Simulation summary

formula & symmetry & case & method & remark & result \\
\hline
SrMgSi & Pnma, orthorhombic & +1% uniaxial deformation along [100] & HSE06 & - & computed smallest direct gap 0.425 eV; energy relative to the unstrained cell 0.729 meV/atom; uniaxial stress, positive in tension 0.959 GPa \\
K$_2$TlPuBr$_6$ & P2$_1$/c, monoclinic & - & r²SCAN+U & - & computed least direct gap 1.99 eV; computed band gap with spin-orbit coupling 1.75 eV \\
AgB$_3$O$_5$ & Pna2$_1$, orthorhombic & evaluated at temperature T = 300 K & r2SCAN & - & lattice thermal conductivity within one 100 nm grain (a) 1.9 W/(m K); lattice thermal conductivity within one 100 nm grain (b) 1.9 W/(m K); lattice thermal conductivity within one 100 nm grain (c) 2.4 W/(m K) \\
CuPt-ordered In$_2$AsP & - & As$_\text{In}$, on the 3a site, fractional coordinates 0, 0, 0 & r²SCAN+rVV10 with HSE06 band edges & further charges may be stable & zero phonon line (hole capture at charge +1) 0.45 eV; relaxation energy (hole capture at charge +1) 0.19 eV; mean phonon energy (hole capture at charge +1) 24 meV; lower bound on the Huang Rhys factor (hole capture at charge +1) 7.6; classical barrier to nonradiative capture (hole capture at charge +1) 0.09 eV; emission peak if radiative (hole capture at charge +1) 0.26 eV \\
Y3MnAl3Si2 & P-62m & - & r2SCAN & metallic, and in good metals electrons carry most of the heat & bulk over shear modulus 1.28; longitudinal sound speed 6.51 km/s; transverse sound speed 4.03 km/s; mean sound speed 4.44 km/s; Debye temperature 492 K; minimum lattice thermal conductivity 1.1 W/(m K) \\
GaAl$_2$As$_3$ & Cc, monoclinic & holes & r²SCAN with spin–orbit coupling & - & highest power factor over relaxation time (with a coefficient of at least 100 microvolt per K, 300 K) 8.4 ×10¹⁰ W/(m K² s); highest power factor over relaxation time (with a coefficient of at least 100 microvolt per K, 600 K) 34 ×10¹⁰ W/(m K² s) \\
CaLaPd & P2$_1$/c, monoclinic & - & r2SCAN & - & width of hyperbolic range 0.00 eV; mean interband ε2 from 800 to 2500 nm 31 \\
C15H10BrClO3 & P-1 & - & r2SCAN & - & r2SCAN gap without the coupling 3.20 eV \\
trirutile-type NiTa$_2$O$_6$ & - & evaluated at temperature T = 600 K & r²SCAN+U & - & frequency below which heat is carried (50%) 79 cm-1; frequency below which heat is carried (90%) 306 cm-1 \\
KBe$_2$F$_5$ & C2, monoclinic & - & r2SCAN & - & volume 12.9 Å³/atom \\
Sc$_4$RuRh & I422, tetragonal & external pressure of 4 GPa & HSE06 & - & elastic constant C33 222.9 GPa; elastic constant C44 8.29 GPa; Poisson's ratio (Hill average) 0.397; longitudinal speed of sound in a polycrystal 5.209 km/s; transverse speed of sound in a polycrystal 2.151 km/s; elastic Debye temperature 270.4 K \\
La$_4$Pt$_3$Zn & Pmm2, orthorhombic & - & r2SCAN & - & density of states within about 0.2 eV of the Fermi level 0.793 states/eV per atom \\
AlSCl7 & Pc & - & r²SCAN+rVV10 & - & electron mass (along b) 17 m_e; electron mass (at 3° from [101]) 20 m_e; electron mass (at 21° from a) 21 m_e \\
Ba3V2O8 & R-3m & - & r2SCAN & - & formation energy -3.15 eV/atom \\
SrCaPd$_2$P$_2$ & P$\bar{3}$m1, trigonal & - & r2SCAN & - & bulk modulus 84 GPa \\
PbZrO$_3$ & R$\bar{3}$, rhombohedral & evaluated at temperature T = 600 K & r²SCAN+rVV10 & - & lattice thermal conductivity (a) 3.4 W/(m K); lattice thermal conductivity (b) 3.4 W/(m K) \\